Computed values

* Mn3B2 [P4/mbm]: DFT (PBE) E_f -0.36 eV atom⁻¹
* Pd₄GePb [P6̄m2, No. 187]: PBE+rVV10L (remark: doubtful: it includes the strain energy of another functional's geometry) E_f -0.27 eV atom⁻¹
* V₂O₅ [R3̄m, No. 166]: r2SCAN meta-GGA E_f -2.43 eV atom⁻¹; vs experiment: V2O5 (Pmmn): formation enthalpy = -370.6 kcal/mol (298.15 K)
* AgCd₂NbF₆ [R3̄, No. 148]: vdW-DF3-opt2 E_f -2.24 eV atom⁻¹
* Mn2Fe2Se5 [Cm]: r2SCAN meta-GGA E_f -0.53 eV atom⁻¹
* NaBa2Au3 [P-3m1]: r2SCAN meta-GGA E_f -0.63 eV atom⁻¹
* Ba₃Fe₂O₆ [I4/mmm, No. 139]: r2SCAN meta-GGA E_f -2.43 eV atom⁻¹
* InTeCl [C2/m, No. 12]: r²SCAN+rVV10 E_f -0.87 eV atom⁻¹
* CaB₄ [Pnma, No. 62]: r2SCAN meta-GGA E_f -0.39 eV atom⁻¹
* CoAgAl₃ [P3m1, No. 156]: DFT (PBEsol) E_f -0.30 eV atom⁻¹
* Na₃SrMo₄O₁₂ [Im3̄m, No. 229]: r2SCAN meta-GGA E_f -2.31 eV atom⁻¹
* Y₂CO [R3̄m, No. 166]: r2SCAN meta-GGA E_f -1.95 eV atom⁻¹
* Na2HgCl4 [Pbam]: r²SCAN+rVV10 E_f -1.57 eV atom⁻¹
* PdAuInSb [P3m1, No. 156]: WC E_f -0.27 eV atom⁻¹
* In₂Se₂S [Cm, No. 8]: r²SCAN+rVV10 E_f -0.69 eV atom⁻¹
* LaMnGe₃ [Pm3̄m, No. 221]: DFT (PBE) E_f -0.23 eV atom⁻¹
* SrRu2P2 [I4/mmm]: r²SCAN+rVV10 E_f -1.03 eV atom⁻¹
* MoRu₂Al [Fm3̄m, No. 225]: DFT-LDA E_f -0.29 eV atom⁻¹
* ZnNi₂O₄ [I4₁/a, No. 88]: r²SCAN+U E_f -1.22 eV atom⁻¹
* Ho₃GaC [Pm3̄m, No. 221]: r2SCAN meta-GGA E_f -0.62 eV atom⁻¹
* matlockite-type BaHCl: DFT (PBEsol) E_f -1.67 eV atom⁻¹
* Zr3I2Cl [Cm]: optB86b-vdW E_f -0.91 eV atom⁻¹
* RaSr₂TeO₆ [R3, No. 146]: r2SCAN meta-GGA E_f -2.50 eV atom⁻¹
* MnAs₈Te [P2₁/m, No. 11]: r2SCAN meta-GGA E_f -0.09 eV atom⁻¹